UH8C14O6 (C2/m) by r2SCAN+rVV10 -> volume of the unit cell 644.4 Å³, number of atoms in the cell 58, volume per atom 11.11 Å³
Zr$_{3}$PtCu$_{2}$Al$_{3}$ (#189) by HSE12s+SOC -> volume of the unit cell (Z = 1) 152.6 Å³
Li$_{5}$ON (#166) by r²SCAN -> volume of the unit cell (hexagonal axes, 84 atoms) 695.5 Å³
TiSiO$_{4}$ (#47) by LDA+U -> volume of the unit cell 108.9 Å³, number of atoms in the cell 12
YMg$_{3}$BeB$_{27}$ (#8) by r²SCAN -> volume of the unit cell (Z = 2) 522.9 Å³
AlTiO2(BO3) (P21/c) by r2SCAN+U -> volume of the unit cell 296.6 Å³, number of atoms in the cell 32
Hf3ZrO8 (P1) by MACE-MPA-0 (machine-learned potential) -> volume of the unit cell 136.8 Å³, number of atoms in the cell 12, volume per atom 11.40 Å³
Sn$_{2}$GeSi$_{5}$ (#160) by GFN1-xTB (tight binding) -> volume of the unit cell (hexagonal axes) 1179 Å³, number of atoms in the cell 48
SiGeS4 (I41/a) by r2SCAN+D3(BJ) -> volume of the unit cell (24 atoms) 514.0 Å³
Ba$_{2}$MgSe$_{3}$ (#62) by r2SCAN+rVV10 -> volume of the unit cell 735.1 Å³, number of atoms in the cell 24, volume per atom 30.63 Å³
Cr$_{2}$FeP$_{3}$ (#62) by r²SCAN -> volume of the unit cell (Z = 4) 309.8 Å³
HgMg$_{3}$S$_{3}$Se (#160) by B3LYP -> volume of the unit cell (hexagonal axes) 603.1 Å³, number of formula units Z 3
RuGe$_{2}$ (#12) by GGA-PBEsol -> volume of the unit cell 183.8 Å³, number of formula units Z 4, volume per atom 15.32 Å³
PbBi$_{2}$Nb$_{2}$O$_{9}$ (#36) by r²SCAN -> volume of the unit cell (Z = 4) 789.0 Å³
In$_{2}$AsP (#1) by GFN1-xTB (tight binding) -> volume of the unit cell (8 atoms) 217.9 Å³
Si$_{6}$O$_{7}$Cl$_{10}$ (#11) by r2SCAN+rVV10 -> volume of the unit cell (Z = 2) 965.1 Å³